Calculated properties

Formula & Symmetry & Functional & Remark & net magnetic moment per f.u. [μB] \\
\hline
Pb3O4 & Pbam & HSE06 & - & 0.00 \\
BaCo2SbAsO8 & R3 & revPBE & another spin order may be lower & 6.02 \\
Mn2SiGe3 & Amm2 & LDA & not the ground state & 1.89 \\
CsLi11B2P2(PO4)4 & Imm2 & r2SCAN+rVV10 & - & 0.00 \\
Nd2PdO4 & I4/mmm & PBEsol & other calculations of this phase find no net moment & 5.68 \\
AgAlGeSe4 & I-4 & r2SCANh & - & 0.00 \\
FeRh3Al2 & P4/mmm & PBEsol & - & 4.08 \\
WBO4 & I41/a & r2SCAN+U & - & 0.00 \\
Sm2TlTe & Cmcm & r2SCAN+rVV10 & 4f moments left out & 0.00 \\
InSiSe3 & R-3 & r2SCAN & - & 0.00 \\
ZnMn2SiS5 & C2221 & r2SCAN+rVV10 & - & 0.00 \\
Pb5Bi4 & C2/m & r2SCAN+rVV10 & - & 0.00 \\
Pr4Zn3Si5 & P-6m2 & r2SCAN & 4f moments left out & 0.00 \\
Ho3As5O12 & R3 & HSE06 & 4f moments left out & 0.00 \\
MnNi2O4 & Fd-3m & PBEsol & not the ground state & 0.95 \\
Mg32TaNb15O72 & P3 & r2SCAN & - & 0.00 \\